Computed values

With PBEsol, harmonic, we obtain for D03-ordered triiron aluminide (Fe3Al) a PBEsol first phonon gap edge ratio (upper/lower, 1 if gapless) of 1.17, a PBEsol zero-point energy of 44.6 meV/atom and a vibrational entropy at 298 K (PBEsol) of 99.2 J/(mol K).
Calculations on PdRbP [#12] with r2SCAN+rVV10 yield an energy above the ground-state hull of 58 meV/atom, a cohesive energy of 3.44 eV per atom, a DOS at EF of 0.34 per eV per atom, a bare electronic specific heat coefficient γ of 2.43 mJ/(mol K²) and a theoretical density of 4.44 g/cm³.
With DFT (r2SCAN), we obtain for CoY2Ge [#38] an energy above the ground-state hull of 116 meV/atom, a cohesive energy of 4.76 eV per atom, a DOS at EF of 0.61 per eV per atom, a bare electronic specific heat coefficient γ of 5.72 mJ/(mol K²) and a theoretical density of 5.81 g/cm³.
Calculations on amorphous Ta0.84La0.16O2.34 with r2SCAN+rVV10 (remark: a learned potential made the glass) yield a vibrational entropy (300 K) of 2.57 k_B per atom and a zero-point vibrational energy (ZPVE) of 69.2 meV/atom.
Calculations on C13H9CoNO5 [#15] with r2SCAN+rVV10 yield a molar heat capacity at constant volume at 50 K of 61 J/(mol K), a molar heat capacity at constant volume at 100 K of 122 J/(mol K), a molar heat capacity at constant volume at 200 K of 209 J/(mol K), a molar heat capacity at constant volume at 298 K of 290 J/(mol K), a molar heat capacity at constant volume at 600 K of 473 J/(mol K) and a molar heat capacity at constant volume at 1000 K of 583 J/(mol K).
Calculations on Au3CuY2Si4 [#115] with DFT (r2SCAN) yield an energy above the ground-state hull of 58 meV/atom, a cohesive energy of 4.66 eV per atom, a DOS at EF of 0.25 per eV per atom, a bare electronic specific heat coefficient γ of 5.8 mJ/(mol K²), a theoretical density of 8.77 g/cm³ and a ΔEf with SOC of -0.587 eV per atom.
With DFT (r2SCAN), we obtain for Au2Cu9Ni [#2] an energy above the ground-state hull of 28 meV/atom, a cohesive energy of 3.88 eV per atom, a DOS at EF of 0.28 per eV per atom, a bare electronic specific heat coefficient γ of 7.9 mJ/(mol K²), a theoretical density of 11.4 g/cm³ and a ΔEf with SOC of -0.009 eV per atom.
With PBEsol+DMFT, we obtain for Co2YGe2 [#139] a Sommerfeld parameter γ of 9.695 mJ/(mol K²).
With DFT (r2SCAN), we obtain for YSc4N5 [#87] a wavenumber of the lowest-lying optical phonon at the Brillouin zone centre (negative if imaginary) of 202.9 cm^-1, an average linear thermal expansion coefficient at 300 K of 8.151 10⁻⁶/K, a linear thermal expansion coefficient perpendicular to the c axis at 300 K of 7.753 10⁻⁶/K, a CTE ∥ c at 300 K of 8.947 10⁻⁶/K, a Grüneisen parameter at 300 K of 1.843 and a heat capacity at constant pressure (300 K) of 196.1 J/(mol K).
Calculations on BiMg5Sb2 [#71] with r2SCAN+rVV10 yield an energy above the ground-state hull of 104 meV/atom, a cohesive energy of 2.45 eV per atom, a DOS at EF of 0.21 per eV per atom, a bare electronic specific heat coefficient γ of 4.08 mJ/(mol K²), a theoretical density of 4.74 g/cm³ and a ΔEf with SOC of -0.298 eV per atom.
With DFT (r2SCAN), we obtain for Ga4In3Ge2 [#189] an energy above the ground-state hull of 128 meV/atom, a cohesive energy of 2.80 eV per atom, a DOS at EF of 0.32 per eV per atom, a bare electronic specific heat coefficient γ of 6.75 mJ/(mol K²) and a theoretical density of 6.67 g/cm³.
Calculations on Pd2Ir7 [#189] with PBEsol+DMFT yield a Sommerfeld parameter γ of 28.746 mJ/(mol K²).
Calculations on Al3BC [#185] with r2SCAN, harmonic, at constant volume yield a harmonic heat capacity CV at 298 K (r2SCAN) of 85.0 J/(mol K).
Calculations on Cu2Pd3Sr [#191] with DFT (r2SCAN) yield an energy above the ground-state hull of 2 meV/atom, a cohesive energy of 4.04 eV per atom, a DOS at EF of 0.36 per eV per atom, a bare electronic specific heat coefficient γ of 5.04 mJ/(mol K²) and a theoretical density of 8.48 g/cm³.
Calculations on Co2NiTe6 [#162] with r2SCAN+rVV10 yield an energy above the ground-state hull of 5 meV/atom, a cohesive energy of 3.53 eV per atom, a DOS at EF of 0.39 per eV per atom, a bare electronic specific heat coefficient γ of 8.19 mJ/(mol K²), a theoretical density of 7.71 g/cm³ and a ΔEf with SOC of -0.209 eV per atom.
Calculations on K2CrSb2S6 [C2/m] with r2SCAN+rVV10 yield an energy above the ground-state hull of 59 meV/atom, a cohesive energy of 3.52 eV per atom, a DOS at EF of 0.33 per eV per atom, a bare electronic specific heat coefficient γ of 8.7 mJ/(mol K²), a theoretical density of 3.43 g/cm³ and a ΔEf with SOC of -0.815 eV per atom.
With DFT (r2SCAN), we obtain for Ga2NiTi3C [#227] an energy above the ground-state hull of 0.0 meV/atom, a cohesive energy of 5.33 eV per atom, a DOS at EF of 0.76 per eV per atom, a bare electronic specific heat coefficient γ of 12.46 mJ/(mol K²) and a theoretical density of 6.43 g/cm³.
With DFT (r2SCAN), we obtain for AcCe2LaN4 [#10] an energy above the ground-state hull of 18 meV/atom, a cohesive energy of 5.86 eV per atom, a DOS at EF of 0.59 per eV per atom, a bare electronic specific heat coefficient γ of 11.04 mJ/(mol K²), a theoretical density of 8.15 g/cm³ and a ΔEf with SOC of -1.543 eV per atom.
With r2SCAN+rVV10, we obtain for Ca4SbTe3 [#221] an energy above the ground-state hull of 105 meV/atom, a cohesive energy of 4.01 eV per atom, a DOS at EF of 0.54 per eV per atom, a bare electronic specific heat coefficient γ of 10.16 mJ/(mol K²), a theoretical density of 4.32 g/cm³ and a ΔEf with SOC of -1.614 eV per atom.
With r2SCAN+rVV10, we obtain for Sr6RhIr [C2/m] an energy above the ground-state hull of 59 meV/atom, a cohesive energy of 3.25 eV per atom, a DOS at EF of 0.61 per eV per atom, a bare electronic specific heat coefficient γ of 11.44 mJ/(mol K²), a theoretical density of 4.17 g/cm³ and a ΔEf with SOC of -0.098 eV per atom.
With DFT (r2SCAN), we obtain for NiCo5Sc6 [#65] an energy above the ground-state hull of 0.0 meV/atom, a cohesive energy of 4.70 eV per atom, a DOS at EF of 0.35 per eV per atom, a bare electronic specific heat coefficient γ of 10.0 mJ/(mol K²) and a theoretical density of 5.54 g/cm³.
Calculations on a (001) film of Zn3Fe4 (parent-cubic {100} orientation, thickness of about 10 Å, with replacement of the outermost zinc by mercury) with PBEsol+DMFT yield a Sommerfeld parameter γ of 101.50 mJ/(mol K²).
With DFT (r2SCAN), we obtain for Rh3NbTa2 [#123] an energy above the ground-state hull of 28 meV/atom, a cohesive energy of 6.93 eV per atom, a DOS at EF of 0.73 per eV per atom, a bare electronic specific heat coefficient γ of 10.26 mJ/(mol K²), a theoretical density of 13.53 g/cm³ and a ΔEf with SOC of -0.488 eV per atom.
With r2SCAN+U, we obtain for Ca3Mn2CmO8 [P4mm] an energy above the ground-state hull of 27 meV/atom, a DOS at EF of 0.06 per eV per atom, a bare electronic specific heat coefficient γ of 0.16 ×10⁻⁴ k_B/K per atom, a theoretical density of 5.93 g/cm³, a total magnetization of 0.00 μB per formula unit and a ΔEf with SOC of -2.863 eV per atom.